DFT results

Formula, Space group, Theory, Distance to the convex hull [meV/atom], Cohesive energy [eV atom⁻¹], Electronic DOS g(E_F) [per eV per atom], Sommerfeld constant without mass enhancement [mJ/(mol K²)], Volumetric mass density [g cm⁻³], Formation energy with SOC [eV atom⁻¹]
AuCaLa₂, Cmcm, r²SCAN, 65, 3.76, 0.94, 8.88, 6.51, -0.437
AuNi₂Sn, Fm3̄m, r²SCAN, 76, 4.06, 0.49, 4.64, 12.47, -0.066
Ta3Al2N, P4132, r²SCAN, 2, 6.70, 0.26, 3.72, 11.81, -0.724
AuMg₁₁Sr, C2/m, r²SCAN, 24, 2.00, 0.48, 14.7, 2.99, -0.150